Calculated properties

Crystal	Symmetry	Theory	Result
CoMn2WO6	R3	r2SCAN+U	unit cell volume (hexagonal axes, Z = 3) 338.4 Å³
Sr2AcPaSb4	P2/m	r2SCAN+rVV10	unit cell volume 284.7 Å³; number of formula units Z 1
cubic LaPtB	P213, no. 198	r2SCAN	unit cell volume (12 atoms) 220.6 Å³; volume per atom 18.38 Å³
rock-salt BaSe	Fm-3m	r2SCAN	unit cell volume (8 atoms) 297.1 Å³; volume per atom 37.13 Å³
L10 PdCd	-	AM05	unit cell volume 32.91 Å³; number of formula units Z 1
TiAl	P4/nmm	PBEsol	unit cell volume 64.36 Å³; number of formula units Z 2
triclinic MgMo3S4	P-1, no. 2	r2SCAN+rVV10	unit cell volume (Z = 2) 280.0 Å³; volume per atom 17.50 Å³
rhombohedral CdZn4Te5	R3m, no. 160	PBEsol	unit cell volume (hexagonal axes) 874.2 Å³; number of formula units Z 3